{"compound": "orthorhombic Y₂CoRhAl", "space_group": "Imm2", "method": "r²SCAN", "states at the Fermi level [per eV per atom]": 0.53}
{"compound": "tetragonal Ca₂PdCu₃Sb₄", "space_group": "P-4m2", "method": "r²SCAN", "states at the Fermi level [per eV per atom]": 0.35}
{"compound": "monoclinic Pd₈PtIn₂", "space_group": "C2/m", "method": "r²SCAN", "states at the Fermi level [per eV per atom]": 0.61}
{"compound": "orthorhombic ZnTi₆N₄", "space_group": "Cmcm", "method": "r²SCAN", "states at the Fermi level [per eV per atom]": 0.46}
{"compound": "tetragonal Y₂MgAu₄In", "space_group": "P4/mmm", "method": "r²SCAN", "states at the Fermi level [per eV per atom]": 0.44}
{"compound": "ThCr2Si2-type TlCo₂S₂", "method": "r²SCAN", "states at the Fermi level [per eV per atom]": 0.39}
{"compound": "orthorhombic LaZn₂Al", "space_group": "Amm2", "method": "r²SCAN", "states at the Fermi level [per eV per atom]": 0.30}
{"compound": "rhombohedral SrRuRh₂Ga₄", "space_group": "R-3m", "method": "r²SCAN", "states at the Fermi level [per eV per atom]": 0.26}
{"compound": "Ti4NbCo", "space_group": "C2/m", "method": "r²SCAN", "states at the Fermi level [per eV per atom]": 1.09}
{"compound": "tetragonal BaAu₄Al₄", "space_group": "I4/m", "method": "r²SCAN", "states at the Fermi level [per eV per atom]": 0.18}
{"compound": "hexagonal Mg₁₄CoSn", "space_group": "P-6m2", "method": "r²SCAN", "states at the Fermi level [per eV per atom]": 0.36}
{"compound": "V6NS2", "space_group": "C2/m", "method": "r²SCAN", "states at the Fermi level [per eV per atom]": 0.71}
{"compound": "orthorhombic TiNb₃Mo₄", "space_group": "Pmmm", "method": "r²SCAN", "states at the Fermi level [per eV per atom]": 0.88}
{"compound": "Ca2CuGa6", "space_group": "P-3m1", "method": "r²SCAN", "states at the Fermi level [per eV per atom]": 0.40}
{"compound": "tetragonal Mn₂RuRh₉", "space_group": "P4/mmm", "method": "r²SCAN", "states at the Fermi level [per eV per atom]": 1.01}
{"compound": "tetragonal Y₄ZrSb₅", "space_group": "I4/mmm", "method": "r2SCAN+rVV10", "states at the Fermi level [per eV per atom]": 0.25}